Computed values

[vdW-DF2] L12 YPt3 in Pm-3m: unit-cell volume (4 atoms) = 77.48 Å³
[r2SCAN+rVV10] CsCl₄ in P2₁/c, #14: unit-cell volume (Z = 4) = 618.0 Å³, volume per atom = 30.90 Å³
[r2SCAN] Ca₂NiCuP₂ in P6̄m2, #187: unit-cell volume = 108.2 Å³, number of atoms in the cell = 6
[r2SCAN] Co4Ga3Ge in R3: unit-cell volume (hexagonal axes) = 292.3 Å³, number of formula units Z = 3